Computed values

| compound | symmetry | theory | range-separation parameter of the model dielectric function [Å⁻¹] |
|---|---|---|---|
| LiCu2VSe4 | P-42m | a fit to the RPA's screening (on r²SCAN's bands) | 1.18 |
| SeO2 | Ama2 | a fit to the RPA's screening (on r²SCAN's bands) | 1.33 |
| InSiO3 | P-31m | a fit to the RPA's screening (on r²SCAN's bands) | 1.36 |
| α-P₄S₅ | - | a fit to the RPA's screening (on r²SCAN's bands) | 1.24 |